{"compound": "tetragonal NaLiH2", "space_group": "P4/mmm", "method": "DFT (PBEsol)", "cell volume V [Å³]": 44.30, "number of formula units Z": 1}
{"compound": "cubic CdSn3Se4", "space_group": "Pm-3m", "method": "DFT (LDA)", "volume of the conventional unit cell [Å³]": 195.4, "number of atoms in the cell": 8}